Simulation summary

With r2SCAN with spin–orbit coupling, we obtain for Ca4Hf4O11 (Pm) a spin-orbit-induced spin splitting in the valence band of 0.00 meV, a valence-band spin-splitting strength αv of 0.12 eV Å, a conduction band spin-splitting energy of 0.00 meV and a conduction-band spin-splitting coefficient α of 0.06 eV Å.

Calculations on electrons in IO2F (P212121) with r2SCAN with spin–orbit coupling yield a peak thermoelectric power factor per relaxation time at room temperature of 4.8 ×10¹⁰ W/(m K² s), a peak thermoelectric power factor per relaxation time at 600 K of 13 ×10¹⁰ W/(m K² s) and a peak thermoelectric power factor per relaxation time at 900 K of 23 ×10¹⁰ W/(m K² s).